compound  space group  theory  result
monoclinic FeY2S5  P2_1/c  r²SCAN+rVV10  cell volume V 673.6 Å³; number of atoms in the cell 32
trigonal In2AgTi  P3m1  DFT (PBEsol)  conventional cell volume (4 atoms) 80.73 Å³; volume per atom 20.18 Å³
rhombohedral AlIn3P3Sb  R3m  r2SCAN meta-GGA  volume of the conventional unit cell (hexagonal axes) 637.0 Å³; number of formula units Z 3
monoclinic Sc5CdLu5SiO18  Pc  r2SCAN meta-GGA  unit cell volume 753.6 Å³; number of formula units Z 2
WVO4  Pnc2  DFT (PBEsol)  cell volume 124.3 Å³; number of atoms in the cell 12
BaSrZrTiO6  F-43m  WC  conventional cell volume 529.3 Å³; number of atoms in the cell 40
KAl11O17  P63/mmc  r2SCAN meta-GGA  volume of the conventional unit cell 616.5 Å³; number of formula units Z 2; volume per atom 10.63 Å³
Cu4I3Br  I-42m  r2SCAN meta-GGA  unit cell volume 417.0 Å³; number of atoms in the cell 16